BaSrAu10 [P6/mmm]
functional: GGA-PBEsol
cell volume V: 252.2 Å³
number of formula units Z: 1